DFT results

- Cs2LiGaAs2 (Ibam): r2SCAN+rVV10 volume 29 Å³ per atom